Calculated properties

rhombohedral K2PuW3O12 (space group No. 166) was studied in r²SCAN+U, where its electrons per atom (filled shells, W 5d) equals 2.9, its band centre from the valence band top (filled shells, W 5d) equals -4.93 eV, its electrons per atom (filled shells, O 2p) equals 4.8 and its band centre from the valence band top (filled shells, O 2p) equals -3.05 eV.